Calculated properties

tetragonal La2Bi4O8BrCl (I4/mmm) by M06-SX -> theoretical band gap 2.36 eV
ZrCu2Ga (Fm-3m), (110) surface, 8.7 Å film by hybrid DFT (HSE06) -> theoretical band gap 0.00 eV
monoclinic Hf3Bi2Te2 (hafnium bismuth telluride) (C2/m) by r2SCAN+rVV10 -> theoretical band gap 0.00 eV
rhombohedral BaSrNiRh intermetallic (R3m) by r2SCAN+rVV10 -> theoretical band gap 0.00 eV
monoclinic RbPO3 (C2/c) by an optimally tuned hybrid with spin-orbit coupling -> theoretical band gap 9.00 eV
cubic Pd3Zn intermetallic (Fm-3m) by DFT-PBEsol -> theoretical band gap 0.00 eV
tetragonal ZrCo2Al intermetallic (I4/mmm) by rVV10 -> theoretical band gap 0.00 eV
Sr2Cu5Au12 (R-3m) by DFT (r2SCAN) -> theoretical band gap 0.00 eV
K2VBr6 (C2/m) by hybrid DFT (HSE06) -> theoretical band gap 1.61 eV
trigonal Na2AlSi3ON5 (P3_1) by hybrid DFT (HSE06) -> theoretical band gap 5.33 eV
tetragonal MgHfIr4Zn2 intermetallic (P4/mmm) by DFT (r2SCAN) -> theoretical band gap 0.00 eV
orthorhombic Tl2Ca3O6 (thallium calcium oxide) (Pbam) by hybrid DFT (HSE06) -> theoretical band gap 1.80 eV